{"formula": "BaBi2", "sg": "P6/mmm", "xc": "PET-MAD-S 1.6 (machine-learned potential)", "unit cell volume (3 atoms) [Å³]": 120.3}
{"formula": "cubic barium metatitanate", "xc": "TM", "unit cell volume (5 atoms) [Å³]": 64.00}
{"formula": "tetragonal TaNi", "sg": "P4/mmm", "xc": "DFT-r2SCAN", "unit cell volume (8 atoms) [Å³]": 114.0}
{"formula": "hexagonal RbSr(CO3)F", "sg": "P-6m2", "xc": "DFT-r2SCAN", "unit cell volume [Å³]": 116.2, "number of atoms in the cell": 7, "volume per atom [Å³]": 16.60}
{"formula": "monoclinic barium hexaselenodiphosphate(IV) (Ba2P2Se6)", "sg": "P21/c", "xc": "DFT-r2SCAN", "unit cell volume [Å³]": 592.4, "number of atoms in the cell": 20}
{"formula": "RbLiCaTe2", "sg": "I-4m2", "xc": "DFT-r2SCAN", "unit cell volume [Å³]": 372.8, "number of formula units Z": 2, "volume per atom [Å³]": 37.28}
{"formula": "Ta2Se3", "sg": "P21/m", "xc": "DFT-PBEsol", "unit cell volume [Å³]": 193.6, "number of atoms in the cell": 10}
{"formula": "β′-ZnAg", "sg": "Pm-3m", "xc": "DFT-PBE", "unit cell volume (Z = 1) [Å³]": 32.26, "volume per atom [Å³]": 16.13}
{"formula": "GdZnTl", "sg": "P63/mmc", "xc": "DFT-PBEsol", "unit cell volume (Z = 2) [Å³]": 135.3, "volume per atom [Å³]": 22.55}
{"formula": "monoclinic SnTi2Se6", "sg": "C2/m", "xc": "DFT (LDA)", "unit cell volume [Å³]": 400.8, "number of formula units Z": 2}
{"formula": "cubic AgRh2S4", "sg": "Fd-3m", "xc": "DFT-r2SCAN", "unit cell volume [Å³]": 1027, "number of formula units Z": 8}
{"formula": "TiTaGeSi3", "sg": "C2", "xc": "DFT-PBEsol", "unit cell volume [Å³]": 173.4, "number of atoms in the cell": 12}